DFT results

r2SCAN+U gives Ba4YU3O12 in C2/m a net spin magnetic moment including spin–orbit interaction of 4.73 μB per formula unit.
r2SCAN predicts that ScIn2AlO6 in R3 has an atomic volume of 11.2 A^3/atom.
PBEsol predicts that Mg2STe in P3m1, trigonal (+2.25% biaxial strain parallel to (0001)) has a lowest Γ-point phonon frequency excluding acoustic modes (imaginary reported as negative) of 63.79 cm⁻¹.
PBEsol predicts that Ti2Pd3(1 1 0) surface in Cmcm, orthorhombic (17.8 Å thick film) has a density of states within about 0.2 eV of the Fermi energy of 0.874 states/eV per atom.
HSE06 predicts that RbLiNbBr6 in P-31c, trigonal has a highest Nb on-site moment magnitude within atom-centered spheres of 0.71 μB.
r2SCAN predicts that Ti4AlC3(10-11) surface in P63/mmc, hexagonal (top layer Ti, then C (out of TiC), Al, Ti, Ti, Ti, C, C, TiC, Ti, Al, C and Ti and, on the other side, top layer Al, then Ti, Ti, C, TiC, Al, C, Ti, Ti, Ti (out of TiC), Ti, C, C, C and TiC) has a mean specific surface energy of 2.32 J/m2 and a half the trace of the mean surface stress tensor (tensile positive) of 2.2 N/m.
r2SCAN gives Zr-Ir glass (26 at.% Ir, balance Zr) (remark: a learned potential made the glass) a specific heat capacity in the harmonic approximation at 100 K of 0.158 J/(g K), a specific heat capacity in the harmonic approximation at 150 K of 0.184 J/(g K), a specific heat capacity in the harmonic approximation at 200 K of 0.196 J/(g K), a specific heat capacity in the harmonic approximation at 250 K of 0.201 J/(g K), a specific heat capacity in the harmonic approximation at room temperature of 0.204 J/(g K) and a specific heat capacity in the harmonic approximation at 400 K of 0.208 J/(g K).
r2SCAN+rVV10 gives SrRhSb in P21/c, monoclinic a mass per unit volume of 6.75 g cm⁻³, an E_hull (compound itself excluded from the hull) of 4 meV/atom, a cohesive energy of the solid of 4.38 eV/atom and a D(E_F) of 0.25 per eV per atom.
r2SCAN gives Cs4CdSc2Cl12 in R-3m (+2.25% shear strain between [11-20] and [1-100]) a total energy per atom referenced to zero strain of 0.617 meV/atom and a shear stress component of 0.293 GPa.
GW (G0W0@r2SCAN) predicts that MgSc2O4 in Fd-3m, cubic has a calculated smallest direct gap of 6.81 eV, a quasiparticle residue at the top of the valence band of 0.77 and a QP weight at the CBM of 0.80.
HSE06 gives TlAlW2O8 in P-3m1 a calculated E_gap of 6.10 eV.
HSE06 gives LaInSiSn in Pmmm, orthorhombic (cell parameters taken from LaInGaSn) a calculated E_gap of 0.00 eV.
r2SCAN predicts that Zr3GeCN in P-3m1 has an ε′(633 nm) of -4.8 and an imaginary relative permittivity (2nk) at 633 nm of 21.
PET-MAD, harmonic, on a structure that the potential relaxed and DFT didn't predicts that BaAu3GaS4 in P212121 has a lowest Γ-point optical phonon frequency from a machine-learned potential (negative if imaginary) of 15 cm⁻¹, a highest Γ-point phonon frequency without LO-TO splitting (machine-learning potential) of 384 cm⁻¹, a MLIP-predicted frequency of the softest cell-doubling mode (negative for an unstable mode) of 10 cm⁻¹, a largest imaginary phonon frequency from a machine-learning potential (given as negative, 0 if none) of 0 cm⁻¹, a maximum phonon frequency (machine-learning potential) of 384 cm⁻¹ and an average phonon frequency from a machine-learning interatomic potential of 172 cm⁻¹.
r2SCAN gives Cs3HoF6 in C2/m a formation energy of -3.58 eV/atom.
r2SCAN predicts that NiTi3S6(11-26) surface in R-3, rhombohedral (top layer 3 S, then NiTi3) has a Δz of surface S (positive away from the slab center) of -0.02 angstrom.
r2SCAN predicts that Mg8AgZn2 in C2/m has an Ag-site V_zz of -3.03 ×10²¹ V/m², an EFG asymmetry parameter η at the Ag site of 0.57, a Zn-site V_zz of 1.95 ×10²¹ V/m², an EFG asymmetry parameter η at the Zn site of 0.65, a magnitude of C_Q(Zn) of 5.75 MHz and a highest-frequency Zn NQR line of 1.61 MHz.
HSE06 predicts that Pd4Au3Sn2 in C2/m, monoclinic has a calculated E_gap of 0.00 eV.
LAK predicts that SrRu2P2 in I4/mmm, tetragonal has a density of states within about 0.4 eV of the Fermi energy of 0.317 states/eV per atom.
r2SCAN+rVV10 predicts that Y2Ti2O5Te2 in I4/mmm, tetragonal (absolute temperature 600 K) has a wavenumber below which modes carry 50% of the heat in a polycrystal with 100 nm grains of 72 cm⁻¹ and a wavenumber below which modes carry 90% of the heat in a polycrystal with 100 nm grains of 346 cm⁻¹.
r2SCAN+rVV10 gives tetragonal TiAl (101) on rock-salt SrPo (100) a shortest nearest-neighbour distance across the interface of 2.97 angstrom and a dipole potential step across the interface of 1.31 eV.
r2SCAN+rVV10 with HSE06 band edges predicts that cubic BeS (111)B covered by tetragonal Y2Ge2O7 (100), lattice match 2 has a VBM of Y2Ge2O7 relative to BeS of -2.56 eV and a CBM of Y2Ge2O7 relative to BeS of -0.810 eV.
r2SCAN+rVV10 with HSE06 band edges gives a vacant aluminum site in chalcopyrite InAlAs2 (remark: further charges may be stable) a number of unpaired electrons (q = +1) of 0.00, a number of unpaired electrons (q = -2) of 1 and a number of unpaired electrons (q = -3) of 0.00.
r2SCAN+rVV10 predicts that Rh2VTe6 in C2/m, monoclinic has a largest sphere-integrated spin magnetic moment of 1.50 μB.